DFT results

With r²SCAN+SOC, we obtain for Y$_{2}$Au$_{2}$Ga (Cmmm) a mean density of states in a window of roughly ±0.2 eV centred on E$_{F}$ of 0.471 states/eV per atom.
With LDA, we obtain for TiNb$_{3}$Ga$_{4}$ (Pmm2) a mean density of states in a window of roughly ±0.2 eV centred on E$_{F}$ of 0.416 states/eV per atom.
With r²SCAN, we obtain for ScZrN (P$\bar{6}$m2) (-0.75% (11$\bar{2}$0) biaxial strain) a mean density of states in a window of roughly ±0.2 eV centred on E$_{F}$ of 0.329 states/eV per atom, an E$_{strained}$ − E$_{unstrained}$ of 1.549 meV/atom and an average of the two in-plane principal stresses (tension taken as positive) of -2.116 GPa.
Calculations on V$_{3}$Rh$_{5}$ (Amm2) with HSE06 (remark: doubtful: the average over energy may be far from the value at the Fermi level itself, and can even change the other way) yield a mean density of states in a window of roughly ±0.2 eV centred on E$_{F}$ of 0.641 states/eV per atom.